Computed values

The 99Ru Mössbauer spectrum of TiNbRu2 (P4/mmm) was studied in DFT (r2SCAN), where its Ru IS vs. Ru metal equals 0.03 mm/s, its Ru quadrupole coupling constant equals 0.19 mm/s, its zz component of the Ru electric-field-gradient tensor in its principal axis system equals 2.50 ×10²¹ V/m² and its asymmetry parameter of the electric field gradient at Ru equals 0.00.

The (001) surface of anti-Ruddlesden–Popper Ca4Bi2O was studied in r2SCAN+rVV10, where its surface formation energy equals 0.53 J m-2.

Within r2SCAN+U, ScGaCr2O6 (R3) (at 600 K) is found to have a median free path of the heat carriers of 30 nm, a median speed of heat-carrying phonons of 4.2 km/s and a median relaxation time τ of the heat carriers of 5.8 ps.

Within DFT (r2SCAN), the (111) surface of LuBi3O6 (P2/c) is found to have a surface ionization potential of 5.25 eV.

Fe4Pd7Pt (P-1) was studied in DFT (r2SCAN), where its worst-axis ρ_0λ equals 16.8 ×10⁻¹⁶ Ω m² and its current spin polarization equals 65 %.

Within r2SCAN+rVV10, LiInTeSe (Cc) is found to have a mean Bader effective charge Q_B of Li of 0.88 e, a mean Bader effective charge Q_B of In of 1.00 e, a mean Bader effective charge Q_B of Te of -0.84 e and a mean Bader effective charge Q_B of Se of -1.04 e.

Within DFT (r2SCAN), Y2NiZn (Amm2) is found to have a near-Fermi-level density of states (DOS, window half-width ≈ 0.2 eV) of 0.833 states/eV per atom and an average Fermi velocity of 2.916 10⁵ m/s.

Within the study of doping limits (r2SCAN, against HSE06's band edges), zincblende ZnPo is found to have a depth of the n-type pinning level below the bottom of the conduction band of -0.70 eV and a p-type pinning level E_pin − E_VBM of -0.42 eV.

Substitutional copper on the cobalt site in Ca2CoC2N2 (C2/c) (1 in 4) was studied in hybrid DFT (HSE06) (remark: doubtful: it includes the strain energy of another functional's geometry), where its substitution energy equals 1.16 eV.

Within DFT (r2SCAN), SrCu4As2 (R-3m) is found to have a slope of ω(P) for the highest-energy phonon of 2.4 cm-1/GPa, a −∂ln ν/∂ln V for the topmost phonon mode of 1.01, a minimum mode Grüneisen parameter for frequencies at or above 50 cm-1 of 1.01 and a bulk modulus of 86 GPa.

Ag3InF6 (R3) was studied in r2SCAN+rVV10, where its heat of formation equals -1.82 eV atom⁻¹.

Ba2SrYO4 (P2/m) was studied in DFT (r2SCAN), where its stiffness matrix element C11 equals 169 GPa, its stiffness matrix element C12 equals 54.9 GPa, its stiffness matrix element C13 equals 61.5 GPa, its stiffness matrix element C22 equals 173 GPa, its stiffness matrix element C23 equals 66.3 GPa and its stiffness matrix element C33 equals 172 GPa.

BaCo2(AsO4)2 (R-3) was studied in r2SCAN+U, where its mean Bader effective charge Q_B of Ba equals 1.70 e, its mean Bader effective charge Q_B of Co equals 1.45 e, its mean Bader effective charge Q_B of As equals 2.77 e and its mean Bader effective charge Q_B of O equals -1.27 e.

Within HSE06+SOC, CB electrons in SrGa2B2O7 (Cmcm) is found to have a largest ratio of power factor to scattering time at 300 K of 2.7 ×10¹⁰ W/(m K² s), a largest ratio of power factor to scattering time at 600 K of 7.6 ×10¹⁰ W/(m K² s) and a largest ratio of power factor to scattering time at 900 K of 14 ×10¹⁰ W/(m K² s).

Within TPSS, Sc2NbZn (P4/mmm) (-3.6% biaxial strain in the (100) plane) is found to have a calculated E_gap of 0.00 eV.

Zr2Rh4Ga3 (C2/m) was studied in DFT (r2SCAN), where its heat of formation equals -0.81 eV atom⁻¹.